Calculated properties

DFT-r2SCAN gives triclinic ZnSCl2 (space group P1) a unit-cell volume of 948.5 Å³, a number of atoms in the cell of 32 and a volume per atom of 29.64 Å³.
SevenNet-0 (machine-learned potential) gives KCo2P2 (space group I4/mmm) a cell volume (Z = 2) of 184.6 Å³ and a volume per atom of 18.46 Å³.